V4In2CN [P-3m1], P dopant on a C site, sublattice concentration 1/4
functional: HSEsol
average DOS within approximately ±0.4 eV of the Fermi level: 0.440 states/eV per atom

Mg2ZrS3O [Cm]
functional: DFT-r2SCAN
minimum optical phonon frequency ω_min at the Γ point (imaginary modes negative): 90.06 cm-1
orientationally averaged electronic relative permittivity εr,∞: 4.646
directionally averaged long-wavelength refractive index: 2.155

2H-WSe2, pair made of a N dopant on a Se site and an O dopant on a Se site
functional: DFT-HSE06
pair binding energy for N_Se^{0} + O_Se^{0} ⇌ (N_Se–O_Se)^{0} (energy released on pairing): 0.03 eV
pair binding energy for N_Se^{-1} + O_Se^{0} ⇌ (N_Se–O_Se)^{-1} (energy released on pairing): 0.18 eV

TiPd12Au3 [P4/mmm]
functional: DFT-r2SCAN
average QTAIM charge of Ti: 1.62 e
average QTAIM charge of Pd: -0.09 e
average QTAIM charge of Au: -0.17 e

MnAuZn3 [Cmcm]
functional: DFT-r2SCAN
formation energy per atom: -0.2 eV/atom

Ti2WSi2 [P4/mbm]
functional: DFT-r2SCAN
unscreened intraband plasma energy: 2.88 eV
lowest principal unscreened plasma frequency: 2.83 eV
ħω of the lowest plasmon: 20.34 eV
solar absorptance αs (opaque): 44 %
VLT (10 nm film): 24 %
hyperbolic window width: 0.00 eV

Rb6TiF12 [R-3]
functional: DFT-r2SCAN
magnetisation μ0M: 0.057 T
spin polarisation at the Fermi level: -100 %

Cs6AuH3Br2 [C2/m]
functional: r2SCAN+rVV10
energy above the convex hull: 50 meV/atom
cohesive energy Ec: 2.38 eV/atom
ρ_calc: 4.16 g cm⁻³
formation energy with SOC: -0.830 eV/atom